PBEsol run on tetragonal Tl2NbO3F (I4mm) finished: ΔH_f = -2.06 eV/atom
HSE06 run on monoclinic KAgAcScSe4 (P2/m) finished: ΔH_f = -1.59 eV/atom
r2SCAN run on orthorhombic intermetallic Ba3Zn8 (Immm) finished: ΔH_f = -0.20 eV/atom
r2SCAN+rVV10 run on RbBaTaS4 (Pnma) finished: ΔH_f = -1.74 eV/atom
r2SCAN run on tetragonal intermetallic Sr2Ir3InGa4 (P-4m2) finished: ΔH_f = -0.53 eV/atom
r2SCAN run on orthorhombic manganese palladium sulfide MnPdS4 (Imma) finished: ΔH_f = -0.50 eV/atom
PBEsol run on triclinic cesium tin sulfide CsSnS3 (P-1) finished: ΔH_f = -0.75 eV/atom
OFR2 run on tetragonal scandium vanadium iron carbide ScVFe2C (P4/mmm) finished: ΔH_f = -0.07 eV/atom
r2SCAN run on hexagonal intermetallic HfMnNi6 (P63/mmc) finished: ΔH_f = -0.29 eV/atom
r2SCAN run on hexagonal intermetallic SrMgAu (P-62m) finished: ΔH_f = -0.61 eV/atom
r2SCAN run on Pd4Pt5Zn2 (C2/m) finished: ΔH_f = -0.25 eV/atom
r2SCAN run on monoclinic tricalcium uranate (P21/c) finished: ΔH_f = -3.40 eV/atom; vs measured: Ca3UO6 (phase not stated): formation enthalpy = -3305.4 kJ/mol, or -3.4258 eV/atom (298.15 K, solution calorimetry)
r2SCAN run on tetragonal Ca2Zn4GeSi3 (P-4m2) finished: ΔH_f = -0.32 eV/atom
r2SCAN run on ZrNF (R-3m) finished: ΔH_f = -2.72 eV/atom
PBEsol run on hexagonal potassium cadmium phosphide KCdP (P-6m2) finished: ΔH_f = -0.33 eV/atom
rev-vdW-DF2 run on trigonal strontium digermanide (P-3m1) finished: ΔH_f = -0.56 eV/atom
r2SCAN run on cubic intermetallic FeCoNiGa (F-43m) finished: ΔH_f = -0.26 eV/atom
r2SCAN+rVV10 run on C4H12FeN10S4 (P-1) finished: ΔH_f = -0.06 eV/atom
r2SCAN-L run on tetragonal intermetallic CaHf2Ir2 (I4/mmm) finished: ΔH_f = -0.83 eV/atom
r2SCANh run on C15 CePt2 finished: ΔH_f = -1.28 eV/atom
r2SCAN run on Ir2CoPtSi2 (P3m1) finished: ΔH_f = -0.40 eV/atom
r2SCAN run on tetragonal strontium aluminum germanide Sr2Al7Ge (P4mm) finished: ΔH_f = -0.28 eV/atom
PET-OMat-S (machine-learned potential) run on rhombohedral Sr2SbBr (R-3m) finished: ΔH_f = -1.50 eV/atom
r2SCAN+rVV10 run on tetragonal Ba4Ti2O7(O2) (P4/nmm) finished: ΔH_f = -3.14 eV/atom